DFT results

crystal, functional, remark, n at 1550 nm
"amorphous antimony-tellurium-selenium-sulfur (11 at.% Sb, 69 at.% Te, 11 at.% Se and 9 at.% S)", r2SCAN with HSE06's shift, a learned potential made the glass, 4.572
"amorphous germanium-silicon-tellurium (17 at.% Ge, 41 at.% Si and 42 at.% Te)", r2SCAN with HSE06's shift, a learned potential made the glass, 3.745
amorphous silicon-selenium (32 at.% Si and 68 at.% Se), r2SCAN with HSE06's shift, a learned potential made the glass, 2.076
amorphous Ge30Se52Te13S5, r2SCAN with HSE06's shift, a learned potential made the glass, 2.617
"amorphous germanium-antimony-tellurium (31 at.% Ge, 11 at.% Sb and 58 at.% Te)", r2SCAN with HSE06's shift, a learned potential made the glass, 4.810
"amorphous germanium-antimony-selenium (29 at.% Ge, 20 at.% Sb and 51 at.% Se)", r2SCAN with HSE06's shift, a learned potential made the glass, 3.569